Within r²SCAN+rVV10 and r²SCAN, C8H10K2N2Zn [C2/c] is found to have a hole Frohlich coupling of 9.62 and a mean longitudinal polar phonon of 28 meV.
Within r²SCAN+U, Co1 F5 Zn1 [P2₁/c, No. 14] is found to have a mean Bader basin volume (Zn) of 9.2 Å³, a mean Bader basin volume (Co) of 7.2 Å³ and a mean Bader basin volume (F) of 13.3 Å³.